First-principles data

- NaSiBO4 [No. 173]: a learned potential, harmonic, at constant volume, on a structure that the potential relaxed and DFT didn't MLIP harmonic CV(298 K) 103.6 J/(mol K)
- RbMnO2 [Cmcm]: a learned potential, harmonic, at constant volume, on a structure that the potential relaxed and DFT didn't MLIP harmonic CV(298 K) 80.8 J/(mol K)
- LiGdIrH6 [No. 216], element: H: PET-OMat, harmonic, at constant volume, on a structure that the potential relaxed and DFT didn't MLIP harmonic CV(298 K) 117.9 J/(mol K)
- defect chalcopyrite cadmium aluminum selenide (CdAl2Se4): a learned potential, harmonic, at constant volume, on a structure that the potential relaxed and DFT didn't MLIP harmonic CV(298 K) 158.9 J/(mol K)
- RbKNb2N4 [Pbca]: a learned potential, harmonic, at constant volume, on a structure that the potential relaxed and DFT didn't MLIP harmonic CV(298 K) 157.6 J/(mol K)
- sodium trifluorozincate (NaZnF3) [No. 146]: a learned potential, harmonic, at constant volume, on a structure that the potential relaxed and DFT didn't MLIP harmonic CV(298 K) 109.5 J/(mol K)
- NaNi2TeO6 [C2], element: Ni: a learned potential, harmonic, at constant volume, on a structure that the potential relaxed and DFT didn't MLIP harmonic CV(298 K) 184 J/(mol K)
- Cs2NaSbS4 [I-42m]: a learned potential, harmonic, at constant volume, on a structure that the potential relaxed and DFT didn't MLIP harmonic CV(298 K) 186.4 J/(mol K)
- LiCu2VO4 [Pmn21]: a learned potential, harmonic, at constant volume, on a structure that the potential relaxed and DFT didn't MLIP harmonic CV(298 K) 156.0 J/(mol K)
- Pb3ScF9 [No. 148]: a learned potential, harmonic, at constant volume, on a structure that the potential relaxed and DFT didn't MLIP harmonic CV(298 K) 291 J/(mol K)
- orthorhombic zinc germanium dinitride (ZnGeN2) [No. 33], element: Ge: a learned potential, harmonic, at constant volume, on a structure that the potential relaxed and DFT didn't MLIP harmonic CV(298 K) 69.2 J/(mol K)
- Pt3AuZn4 [No. 139]: PET-MAD, harmonic, at constant volume, on a structure that the potential relaxed and DFT didn't MLIP harmonic CV(298 K) 192.0 J/(mol K)
- LaIBr2 [P21/m]: a learned potential, harmonic, at constant volume, on a structure that the potential relaxed and DFT didn't MLIP harmonic CV(298 K) 97.6 J/(mol K)
- zirconium cobalt trihydride (ZrCoH3) [No. 63], element: H: a learned potential, harmonic, at constant volume, on a structure that the potential relaxed and DFT didn't MLIP harmonic CV(298 K) 57.0 J/(mol K)
- MgBeSi [P63/mmc], element: Mg: a learned potential, harmonic, at constant volume, on a structure that the potential relaxed and DFT didn't MLIP harmonic CV(298 K) 61.8 J/(mol K)
- Tl5Zn2F13 [No. 65]: PET-MAD, harmonic, at constant volume, on a structure that the potential relaxed and DFT didn't MLIP harmonic CV(298 K) 456 J/(mol K)
- RbLa2CuTeS3 [No. 63], element: Cu: a learned potential, harmonic, at constant volume, on a structure that the potential relaxed and DFT didn't MLIP harmonic CV(298 K) 189.6 J/(mol K)
- Mn5O8 [No. 166]: PET-OMat, harmonic, at constant volume, on a structure that the potential relaxed and DFT didn't MLIP harmonic CV(298 K) 246 J/(mol K)
- K3ScBr6 [No. 148]: a learned potential, harmonic, at constant volume, on a structure that the potential relaxed and DFT didn't MLIP harmonic CV(298 K) 242 J/(mol K)
- NiGaSi [No. 216]: a learned potential, harmonic, at constant volume, on a structure that the potential relaxed and DFT didn't MLIP harmonic CV(298 K) 67.8 J/(mol K)
- LiMgIn [No. 62]: a learned potential, harmonic, at constant volume, on a structure that the potential relaxed and DFT didn't MLIP harmonic CV(298 K) 69.3 J/(mol K)
- holmium oxide hydroxide (HoO(OH)) [No. 31]: a learned potential, harmonic, at constant volume, on a structure that the potential relaxed and DFT didn't MLIP harmonic CV(298 K) 69.2 J/(mol K)
- hafnium monohydride (HfH) [No. 131], element: H: a learned potential, harmonic, at constant volume, on a structure that the potential relaxed and DFT didn't MLIP harmonic CV(298 K) 26.2 J/(mol K)
- Pd6SiSb2 [No. 189]: a learned potential, harmonic, at constant volume, on a structure that the potential relaxed and DFT didn't MLIP harmonic CV(298 K) 213.3 J/(mol K)
- Cs4(N3)3Br [No. 204]: a learned potential, harmonic, at constant volume, on a structure that the potential relaxed and DFT didn't MLIP harmonic CV(298 K) 269 J/(mol K)
- BaSr2As2 [P-3m1], element: Sr: a learned potential, harmonic, at constant volume, on a structure that the potential relaxed and DFT didn't MLIP harmonic CV(298 K) 121.5 J/(mol K)
- Y2IClO6 [No. 18], element: I: a learned potential, harmonic, at constant volume, on a structure that the potential relaxed and DFT didn't MLIP harmonic CV(298 K) 189 J/(mol K)
- Li5Hg3 [No. 193]: a learned potential, harmonic, at constant volume, on a structure that the potential relaxed and DFT didn't MLIP harmonic CV(298 K) 181.6 J/(mol K)
- Ba3GeO [No. 167], element: Ba: PET-OMAD, harmonic, at constant volume, on a structure that the potential relaxed and DFT didn't MLIP harmonic CV(298 K) 120.5 J/(mol K)
- LiCa4B3O9 [Cc]: a learned potential, harmonic, at constant volume, on a structure that the potential relaxed and DFT didn't MLIP harmonic CV(298 K) 284 J/(mol K)
- Na3VO4 [Pnma]: a learned potential, harmonic, at constant volume, on a structure that the potential relaxed and DFT didn't MLIP harmonic CV(298 K) 156.8 J/(mol K); vs expt.: Na3VO4 (phase not stated): heat capacity = 164.6 J/(mol K) (295.99 K)
- RbCdP [No. 194]: a learned potential, harmonic, at constant volume, on a structure that the potential relaxed and DFT didn't MLIP harmonic CV(298 K) 71.1 J/(mol K)